Calculated properties

Task: estimate the r²SCAN result for MgFeGaTe4 in No. 6.
Answer: unit cell volume (7 atoms) 228.6 Å³

Q: What does PET-OMat-S+D3(BJ) (machine-learned potential) give for C2Cl4S2 in No. 14?
A: The unit-cell volume is 357.4 Å³, the number of atoms in the cell is 16 and the volume per atom is 22.34 Å³.

Task: estimate the PBE+D3(BJ) result for 3R-InSe.
Answer: volume of the conventional unit cell (hexagonal axes, 12 atoms) 352.5 Å³

Q: What does r²SCAN give for RuCoIrNiSi8 in Pmm2?
A: The unit-cell volume (Z = 1) is 166.2 Å³ and the volume per atom is 13.85 Å³.

Task: estimate the rMS-RPBEl result for Sr2IrRhN2 in No. 47.
Answer: cell volume 113.9 Å³ and number of atoms in the cell 6

Task: estimate the r²SCAN result for CsRbAu2O4 in No. 38.
Answer: volume of the unit cell 373.3 Å³ and number of formula units Z 2

Task: estimate the HSE result for Pb2Zn4SSe5 in No. 8.
Answer: cell volume 641.7 Å³, number of formula units Z 2 and volume per atom 26.74 Å³

Q: What does GFN1-xTB (tight binding) give for Ti8CN3 in C222?
A: The unit cell volume is 296.6 Å³, the number of atoms in the cell is 24 and the volume per atom is 12.36 Å³.

Q: What does MACE-MPA-0 (machine-learned potential) give for GeSi2O6 in No. 5?
A: The volume of the conventional unit cell is 244.8 Å³ and the number of formula units Z is 2.

Task: estimate the r²SCAN result for CsK3Lu4Hf4O16 in No. 12.
Answer: conventional cell volume 1015 Å³, number of formula units Z 2 and volume per atom 18.13 Å³

Q: What does r2SCAN+rVV10 give for CaYbPI in No. 160?
A: The unit cell volume (hexagonal axes, Z = 3) is 337.4 Å³.

Task: estimate the r²SCAN result for SrTiNb2N5 in No. 71.
Answer: cell volume (Z = 4) 477.4 Å³